{"formula": "Ag2InAlSe4", "sg": "I-4", "case": "at 300 K", "xc": "r2SCAN+rVV10", "median heat-carrier MFP [nm]": 4.0, "κ-weighted median phonon speed [km s⁻¹]": 1.2, "median τ of heat-carrying phonons [ps]": 3.6}
{"formula": "ErFe₄Al₈", "sg": "No. 139", "xc": "r²SCAN", "interband imaginary permittivity ε″ at 3 eV": 15, "interband imaginary permittivity ε″ at 5 eV": 12}
{"formula": "La5Y7", "sg": "C2/m", "xc": "r²SCAN", "total magnetic moment per atom [μB per atom]": 0.00}
{"formula": "Nb₄AuC₂O", "sg": "No. 187", "xc": "r²SCAN", "bare conduction-electron plasma energy Ep [eV]": 4.46, "smallest principal value of unscreened ħω_p [eV]": 2.76, "first (lowest) plasmon energy [eV]": 17.05, "quasi-static Q_LSPR (−ε1/ε2) at 633 nm": 0.25, "solar-weighted absorptance of an optically thick sample [%]": 40, "VLT (10 nm film) [%]": 25}
{"formula": "IF₃", "sg": "No. 36", "case": "at 2 GPa", "xc": "r2SCAN+D3(BJ)", "frequency of the lowest Γ-point optical mode (negative values denote imaginary frequencies) [cm^-1]": 49.77}
{"formula": "Ba₄Sb₂O(001)/InP(100) interface", "xc": "r2SCAN+rVV10 with HSE06 band edges", "hole barrier from Ba₄Sb₂O into InP [eV]": 0.71, "electron barrier from InP into Ba₄Sb₂O [eV]": 0.29}
{"formula": "Hf₂ZrNiPd₃As₄", "sg": "No. 6", "xc": "HSE06+SOC", "intrinsic thermopower along the third most conductive direction at 300 K [μV/K]": -18, "intrinsic thermopower along the third most conductive direction at 600 K [μV/K]": -28, "intrinsic thermopower along the third most conductive direction at 900 K [μV/K]": -37}
{"formula": "MgCd₂GeTe₄", "sg": "No. 82", "xc": "r²SCAN", "E_f [eV/atom]": -0.46}
{"formula": "Ba₆PdAg", "sg": "No. 163", "case": "(101̄1) slab, Ba-terminated, with Ba, Ba, Ag and Pd beneath", "xc": "r²SCAN", "vacuum work function [eV]": 2.31}
{"formula": "Ni2Co3Te3O16", "sg": "Cm", "xc": "r2SCAN+U", "net magnetization [T]": 0.21}
{"formula": "Y₅Sc₄", "sg": "No. 139", "xc": "r²SCAN", "plasma frequency [eV]": 2.02, "root-mean-square Fermi velocity [×10⁵ m/s]": 2.00, "λ × ρ0 [×10⁻¹⁶ Ω m²]": 26.0, "minimum plasma frequency [eV]": 1.85, "maximum plasma frequency [eV]": 2.32, "resistivity scaling figure of merit ρλ for the best axis [×10⁻¹⁶ Ω m²]": 19.0}
{"formula": "KCdCO₃H", "sg": "No. 187", "case": "at the lattice parameters of KCdCO₃F", "xc": "LDA", "hole effective mass (harmonic mean over directions) [m₀]": 1.258}
{"formula": "SmRuSi", "sg": "P4/nmm", "case": "(001) surface, ending in Sm over Si", "xc": "r²SCAN", "specific surface energy [J/m²]": 0.63}
{"formula": "TaNb₂WO₆", "sg": "No. 146", "xc": "LDA", "electronic density of states near the Fermi level (within about 0.4 eV) [states/eV per atom]": 0.582}
{"formula": "NiTi2O5", "sg": "C2/c", "xc": "r2SCAN+U", "me* (DOS) [m₀]": 5.0, "effective density of states in the conduction band at 300 K [cm^-3]": 2.8e+20, "gap to the next-higher conduction band in the same spin channel [eV]": 0.00, "hole effective mass [m₀]": 7.8, "DOS effective mass m*_DOS (holes) [m₀]": 17, "valence band effective density of states Nv at 300 K [cm^-3]": 1.7e+21}
{"formula": "CaF2-type PtAl₂", "case": "T/K = 600", "xc": "r²SCAN", "remark": "metallic, and in good metals electrons carry most of the heat; by r2SCAN, their part is 110 W/(m K) at 300 K; the lattice part leaves out scattering by electrons, so may be too high", "phonon thermal conductivity (κph) [W m⁻¹ K⁻¹]": 9.6, "phonon thermal conductivity of the isotopically pure crystal [W m⁻¹ K⁻¹]": 9.6, "κL at 100 nm grain size [W m⁻¹ K⁻¹]": 6.9, "phonon thermal diffusivity Dph [mm²/s]": 4.1, "CV per unit volume [MJ/(m³ K)]": 2.36, "heat-capacity-weighted anharmonic phonon linewidth as a percentage of frequency": 1.6}